Simulation summary

compound, space group, case, method, result, experiment
ZnCl2, P-3m1, -, "r2SCAN+rVV10, harmonic", ratio of the lowest phonon gap's upper edge to its lower (1 if there is no gap) by r2SCAN 1; zero-point energy by r2SCAN 31.2 meV per atom; vibrational entropy at 298 K by r2SCAN 101.7 J/(mol K), ZnCl2 (phase not stated): standard entropy 111 J/(mol K) (298 K)
Sc₇B₈O₃, No. 164, -, "r2SCAN, harmonic", ratio of the lowest phonon gap's upper edge to its lower (1 if there is no gap) by r2SCAN 1.02; zero-point energy by r2SCAN 82.6 meV per atom; vibrational entropy at 298 K by r2SCAN 230 J/(mol K), -
RuTaO₄, No. 109, -, "r2SCAN, harmonic", ratio of the lowest phonon gap's upper edge to its lower (1 if there is no gap) by r2SCAN 1.01; zero-point energy by r2SCAN 70.7 meV per atom; vibrational entropy at 298 K by r2SCAN 108.6 J/(mol K), -
CaPd₄Al, No. 123, -, "r2SCAN, harmonic", ratio of the lowest phonon gap's upper edge to its lower (1 if there is no gap) by r2SCAN 1.14; zero-point energy by r2SCAN 29.7 meV per atom; vibrational entropy at 298 K by r2SCAN 210.0 J/(mol K), -
LaGeBi, No. 63, -, "r2SCAN, harmonic", ratio of the lowest phonon gap's upper edge to its lower (1 if there is no gap) by r2SCAN 1.21; zero-point energy by r2SCAN 19.2 meV per atom; vibrational entropy at 298 K by r2SCAN 132.6 J/(mol K), -
ZrIr, No. 63, -, "r2SCAN, harmonic", ratio of the lowest phonon gap's upper edge to its lower (1 if there is no gap) by r2SCAN 1; zero-point energy by r2SCAN 26.1 meV per atom; vibrational entropy at 298 K by r2SCAN 74.4 J/(mol K), -
silicon monoselenide (SiSe), No. 36, -, "r2SCAN+D4, harmonic", ratio of the lowest phonon gap's upper edge to its lower (1 if there is no gap) by r2SCAN 1.04; zero-point energy by r2SCAN 45.6 meV per atom; vibrational entropy at 298 K by r2SCAN 60.2 J/(mol K), -
Hf₂TaSi₂, No. 127, element: Hf, "r2SCAN, harmonic", ratio of the lowest phonon gap's upper edge to its lower (1 if there is no gap) by r2SCAN 1.94; zero-point energy by r2SCAN 41.4 meV per atom; vibrational entropy at 298 K by r2SCAN 141.5 J/(mol K); mean frequency of Hf's vibrations by r2SCAN 135 cm⁻¹; mean force constant of Hf by r2SCAN 214 N/m; root-mean-square displacement of Hf along one axis at 0 K by r2SCAN 0.0278 Å, -
MgCu2-type YNi₂, -, -, "r2SCAN, harmonic", ratio of the lowest phonon gap's upper edge to its lower (1 if there is no gap) by r2SCAN 1; zero-point energy by r2SCAN 29.7 meV per atom; vibrational entropy at 298 K by r2SCAN 100.8 J/(mol K), -
GaAsO4, Pna21, -, "r2SCAN, harmonic", ratio of the lowest phonon gap's upper edge to its lower (1 if there is no gap) by r2SCAN 1.03; zero-point energy by r2SCAN 77.8 meV per atom; vibrational entropy at 298 K by r2SCAN 122.4 J/(mol K), -
Zn₂VO₄, No. 91, -, "harmonic phonons (r2SCAN, with PBEsol+U's Born charges)", ratio of the lowest phonon gap's upper edge to its lower (1 if there is no gap) by r2SCAN 1; zero-point energy by r2SCAN 62.8 meV per atom; vibrational entropy at 298 K by r2SCAN 141.4 J/(mol K); harmonic heat capacity at 298 K by r2SCAN 137.2 J/(mol K); harmonic heat capacity per volume at 298 K by r2SCAN 3.079 MJ/(m³·K), -
PdAl, No. 198, -, "r2SCAN, harmonic", ratio of the lowest phonon gap's upper edge to its lower (1 if there is no gap) by r2SCAN 1.3; zero-point energy by r2SCAN 38.4 meV per atom; vibrational entropy at 298 K by r2SCAN 57.2 J/(mol K), -
magnesium germanium phosphide (MgGeP₂), No. 122, -, "r2SCAN, harmonic", ratio of the lowest phonon gap's upper edge to its lower (1 if there is no gap) by r2SCAN 1; zero-point energy by r2SCAN 47.2 meV per atom; vibrational entropy at 298 K by r2SCAN 100.4 J/(mol K), -
ZrSb2, I4/mcm, -, "r2SCAN, harmonic", ratio of the lowest phonon gap's upper edge to its lower (1 if there is no gap) by r2SCAN 1; zero-point energy by r2SCAN 25.1 meV per atom; vibrational entropy at 298 K by r2SCAN 114.6 J/(mol K), -
orthorhombic calcium ferrate(IV) (CaFeO3), -, -, "r2SCAN, harmonic", ratio of the lowest phonon gap's upper edge to its lower (1 if there is no gap) by r2SCAN 1; zero-point energy by r2SCAN 59.8 meV per atom; vibrational entropy at 298 K by r2SCAN 95.5 J/(mol K); harmonic heat capacity per volume at 298 K by r2SCAN 3.17 MJ/(m³·K), -
Ag2BeSnSe4, I-4, -, "r2SCAN+rVV10, harmonic", ratio of the lowest phonon gap's upper edge to its lower (1 if there is no gap) by r2SCAN 1.21; zero-point energy by r2SCAN 31.0 meV per atom; vibrational entropy at 298 K by r2SCAN 312.8 J/(mol K), -
gadolinium oxychloride (GdOCl), No. 129, -, "harmonic phonons (r2SCAN+rVV10, with PBEsol's Born charges)", ratio of the lowest phonon gap's upper edge to its lower (1 if there is no gap) by r2SCAN 1.4; zero-point energy by r2SCAN 45.7 meV per atom; vibrational entropy at 298 K by r2SCAN 82.5 J/(mol K); harmonic heat capacity at 298 K by r2SCAN 64.8 J/(mol K), -
catangasite (CTGS) (Ca3Ga3TaSi2O14), -, -, "r2SCAN, harmonic", ratio of the lowest phonon gap's upper edge to its lower (1 if there is no gap) by r2SCAN 1.18; zero-point energy by r2SCAN 75.7 meV per atom; vibrational entropy at 298 K by r2SCAN 439 J/(mol K), -
Cr₂CoGa, No. 71, -, "r2SCAN, harmonic", ratio of the lowest phonon gap's upper edge to its lower (1 if there is no gap) by r2SCAN 1; zero-point energy by r2SCAN 38.8 meV per atom; vibrational entropy at 298 K by r2SCAN 107.6 J/(mol K), -
scheelite-type scandium vanadate (ScVO4), -, -, "r2SCAN, harmonic", ratio of the lowest phonon gap's upper edge to its lower (1 if there is no gap) by r2SCAN 1.3; zero-point energy by r2SCAN 74.8 meV per atom; vibrational entropy at 298 K by r2SCAN 100.8 J/(mol K), -
WO2, P21, -, "r2SCAN, harmonic", ratio of the lowest phonon gap's upper edge to its lower (1 if there is no gap) by r2SCAN 1.04; zero-point energy by r2SCAN 76.0 meV per atom; vibrational entropy at 298 K by r2SCAN 48.3 J/(mol K), WO2 (P21/c): standard entropy 50.5 J/(mol K) (298 K)
FeGa₂Al₆, No. 189, -, "r2SCAN, harmonic", ratio of the lowest phonon gap's upper edge to its lower (1 if there is no gap) by r2SCAN 1; zero-point energy by r2SCAN 39.6 meV per atom; vibrational entropy at 298 K by r2SCAN 252.0 J/(mol K), -
InPaO₄, No. 15, -, "r2SCAN, harmonic", ratio of the lowest phonon gap's upper edge to its lower (1 if there is no gap) by r2SCAN 1; zero-point energy by r2SCAN 58.9 meV per atom; vibrational entropy at 298 K by r2SCAN 129.6 J/(mol K), -
LiBC, P63/mmc, -, "r2SCAN, harmonic", ratio of the lowest phonon gap's upper edge to its lower (1 if there is no gap) by r2SCAN 1; zero-point energy by r2SCAN 118.4 meV per atom; vibrational entropy at 298 K by r2SCAN 24.9 J/(mol K), -